Computed values

At the r2SCAN with HSE06 band edges level, As vacancy in MgSiAsP (Cc) (in the growth that favours it most) shows an E$_{form}$ at the VBM (q = +3) of 1.59 eV, an E$_{form}$ at the VBM (q = +2) of 1.75 eV, an E$_{form}$ at the VBM (q = +1) of 1.98 eV, an E$_{form}$ at the VBM (q = 0) of 2.85 eV and an E$_{form}$ at the VBM (q = -1) of 4.06 eV.
At the r2SCAN+rVV10 with HSE06 band edges level, Ni on W's site in WMoSe4 (P-6m2) (in the growth that favours it most) (remark: further charges may be stable) shows an E$_{form}$ at the VBM (q = +2) of 2.53 eV, an E$_{form}$ at the VBM (q = +1) of 2.21 eV, an E$_{form}$ at the VBM (q = 0) of 2.41 eV and an E$_{form}$ at the VBM (q = -1) of 3.14 eV.
At the r2SCAN with HSE06 band edges level, O-site F in Ba$_2$O$_9$P$_2$Te (P$\bar{1}$) (site 2i at 0.04 0.71 0.35, in the growth that favours it most) (remark: further charges may be stable) shows an E$_{form}$ at the VBM (q = +1) of -1.85 eV.
At the r2SCAN with HSE06 band edges level, In-site Sn in cubic In$_2$S$_4$Zn (Fd$\bar{3}$m) (in the growth that favours it most) (remark: further charges may be stable) shows an E$_{form}$ at the VBM (q = +1) of -1.35 eV and an E$_{form}$ at the VBM (q = -1) of 2.93 eV.
At the r2SCAN with HSE06 band edges level, Si-site Al in Cu$_2$HgS$_2$Se$_2$Si (Fmm2) (in the growth that favours it most) shows an E$_{form}$ at the VBM (q = 0) of 1.22 eV and an E$_{form}$ at the VBM (q = -1) of 1.26 eV.
At the r2SCAN+rVV10 with HSE06 band edges level, Te-site Sb in InSiTe (R$\bar{3}$m) (in the growth that favours it most) shows an E$_{form}$ at the VBM (q = 0) of 1.08 eV and an E$_{form}$ at the VBM (q = -1) of 1.11 eV.
According to r2SCAN+rVV10 with HSE06 band edges, a Li interstitial in I$_3$Sc (R$\bar{3}$) (in the growth that favours it most) (remark: further charges may be stable) has an E$_{form}$ at the VBM (q = +1) of -2.35 eV and an E$_{form}$ at the VBM (q = 0) of 0.10 eV.
According to r2SCAN+rVV10 with HSE06 band edges, Sb-site O in Al$_2$BiSb (I$\bar{4}$2d) (in the growth that favours it most) has an E$_{form}$ at the VBM (q = +1) of 2.93 eV, an E$_{form}$ at the VBM (q = 0) of 3.47 eV, an E$_{form}$ at the VBM (q = -1) of 3.76 eV, an E$_{form}$ at the VBM (q = -2) of 5.12 eV and an E$_{form}$ at the VBM (q = -3) of 6.56 eV.
According to r2SCAN+rVV10 with HSE06 band edges, interstitial Se in Y2Se3 (Fddd) (in the growth that favours it most) (remark: further charges may be stable) has an E$_{form}$ at the VBM (q = 0) of 1.10 eV.
According to r2SCAN with HSE06 band edges, a native Sb interstitial in α-AgS$_2$Sb (C2/c) (in the growth that favours it most) (remark: further charges may be stable) has an E$_{form}$ at the VBM (q = +2) of 0.07 eV, an E$_{form}$ at the VBM (q = +1) of 0.98 eV, an E$_{form}$ at the VBM (q = 0) of 2.14 eV and an E$_{form}$ at the VBM (q = -1) of 3.06 eV.
According to r2SCAN+rVV10 with HSE06 band edges, a Sb-on-Ga antisite defect in CuAu-I-type GaSb$_{0.5}$As$_{0.5}$ (in the growth that favours it most) (remark: further charges may be stable) has an E$_{form}$ at the VBM (q = +2) of 1.05 eV, an E$_{form}$ at the VBM (q = +1) of 1.22 eV and an E$_{form}$ at the VBM (q = 0) of 1.66 eV.
At the r2SCAN with HSE06 band edges level, S-site F in Al$_2$CS (P$\bar{4}$m2) (in the growth that favours it most) shows an E$_{form}$ at the VBM (q = +1) of -0.17 eV and an E$_{form}$ at the VBM (q = 0) of 0.97 eV.